[PET-OMat-S (machine-learned potential)] orthorhombic Pb5Se3Te2 (space group Immm): unit cell volume = 643.6 Å³, number of formula units Z = 2
[r2SCAN+rVV10] Ti4PdHg (space group P4/mmm): unit cell volume = 101.5 Å³, number of atoms in the cell = 6
[PBEsol] orthorhombic CoPSe (cobalt phosphoselenide) (space group Pmn21): unit cell volume = 86.61 Å³, number of atoms in the cell = 6
[PET-OMAD-S (machine-learned potential)] rock-salt indium(III) arsenide: unit cell volume (Z = 4) = 180.9 Å³, volume per atom = 22.62 Å³
[LDA] cubic SnGe3Te4 (space group Pm-3m): unit cell volume = 213.0 Å³, number of formula units Z = 1
[r2SCAN] monoclinic sodium silver zinc fluoride (NaAg2ZnF6) (space group P21/c): unit cell volume = 258.2 Å³, number of formula units Z = 2
[rVV10] HfZrV2S8 (space group C2/m): unit cell volume = 487.7 Å³, number of formula units Z = 2
[optB88-vdW] AgCu (space group Pm-3m): unit cell volume = 29.85 Å³, number of atoms in the cell = 2, volume per atom = 14.93 Å³
[LDA] SnPbGe2Se4 (space group Pm): unit cell volume = 193.6 Å³, number of formula units Z = 1
[PBEsol] tetragonal Ba2Cu2AsSbF2 (space group P4mm): unit cell volume (8 atoms) = 168.7 Å³
[r2SCAN] hexagonal U3Ru4Al12 intermetallic (space group P63/mmc): unit cell volume = 635.4 Å³, number of formula units Z = 2
[MACE-MPA-0 (machine-learned potential)] cubic Ag2CoAl intermetallic (space group Fm-3m): unit cell volume = 243.3 Å³, number of formula units Z = 4
[r2SCAN] orthorhombic magnesium manganese rhodium arsenide (Mg2MnRhAs2) (space group Ibam): unit cell volume = 408.5 Å³, number of formula units Z = 4
[vdW-DF3-opt2] 3R-niobium(IV) selenide (space group R3m): unit cell volume (hexagonal axes, Z = 3) = 195.8 Å³
[r2SCAN] trigonal copper magnesium sulfide (Cu2Mg11S12) (space group P-3m1): unit cell volume (25 atoms) = 434.5 Å³
[PET-OMAD-S (machine-learned potential)] orthorhombic RuSi (ruthenium monosilicide) (space group Pnma): unit cell volume = 105.8 Å³, number of formula units Z = 4
[rev-vdW-DF2] tetragonal ZrSiS (zirconium silicon sulfide) (space group P4/nmm): unit cell volume (Z = 2) = 101.8 Å³
[PET-OMAD-S (machine-learned potential)] orthorhombic Nb2O5 (niobia) (space group Pbam): unit cell volume (14 atoms) = 245.4 Å³
[PET-MAD-S 1.6 (machine-learned potential)] monoclinic Sn2GeSe2S (space group Cm) (remark: doubtful: it relaxed to a cell whose proportions differ from the given one's by over 8%): unit cell volume (24 atoms) = 627.5 Å³
[r2SCAN] orthorhombic Hf7B6CN2 (space group Cmmm): unit cell volume = 365.1 Å³, number of formula units Z = 2
[HSE06+D3] orthorhombic SbAsSe3 (space group Pnma): unit cell volume (Z = 4) = 484.0 Å³
[HSE06] monoclinic cadmium zinc selenide (Cd2ZnSe3) (space group Cm): unit cell volume = 324.0 Å³, number of formula units Z = 2
[r2SCAN] GaB6 (space group R-3m): unit cell volume (hexagonal axes, Z = 24) = 1541 Å³
[PBEsol] monoclinic MgPbZnSnTe4 (space group P2/m): unit cell volume = 225.1 Å³, number of atoms in the cell = 8